DFT results

PdCs₂C₂ (P3̄m1, #164), electrons in the conduction band
functional: r2SCAN+SOC
Seebeck coefficient α for a doping density of 1e+18/cm³ at room temperature: -504 uV/K
Seebeck coefficient α for a doping density of 1e+19/cm³ at room temperature: -316 uV/K
Seebeck coefficient α for a doping density of 1e+20/cm³ at room temperature: -178 uV/K
Seebeck coefficient α for a doping density of 1e+21/cm³ at room temperature: -68 uV/K

ZnCa₃O₄ (Pmn2₁, #31), holes
functional: HSE06+SOC
Seebeck coefficient α for a doping density of 1e+18/cm³ at room temperature: 751 uV/K
Seebeck coefficient α for a doping density of 1e+19/cm³ at room temperature: 552 uV/K
Seebeck coefficient α for a doping density of 1e+20/cm³ at room temperature: 354 uV/K
Seebeck coefficient α for a doping density of 1e+21/cm³ at room temperature: 152 uV/K

BiYO₄ (P2₁/c, #14), holes
functional: r2SCAN+SOC
remark: The undoped crystal's own electrons and holes change the coefficient by 10 μV/K or more up to 10¹⁸ per cm³ at 900 K, and the second set's often at heavier doping and lower temperature too. Those values hang on the gap, and on giving electrons and holes the same relaxation time. r2SCAN usually makes a gap too narrow. HSE06 gives these bands a gap of 2.29 eV; The holes are so heavy that they may hop rather than move in bands, which the calculation assumes
Seebeck coefficient α for a doping density of 1e+18/cm³ at room temperature: 728 uV/K
Seebeck coefficient α for a doping density of 1e+19/cm³ at room temperature: 530 uV/K
Seebeck coefficient α for a doping density of 1e+20/cm³ at room temperature: 332 uV/K
Seebeck coefficient α for a doping density of 1e+21/cm³ at room temperature: 140 uV/K

AgTaO₃ (silver tantalate) (R3̄c, #167), holes
functional: HSE06+SOC
Seebeck coefficient α for a doping density of 1e+18/cm³ at room temperature: 770 uV/K
Seebeck coefficient α for a doping density of 1e+19/cm³ at room temperature: 572 uV/K
Seebeck coefficient α for a doping density of 1e+20/cm³ at room temperature: 374 uV/K
Seebeck coefficient α for a doping density of 1e+21/cm³ at room temperature: 187 uV/K